| Formula | Symmetry | Method | Energy of formation [eV/atom] |
|---|---|---|---|
| TiVN2 | Fd-3m | DFT-PBEsol | -1.55 |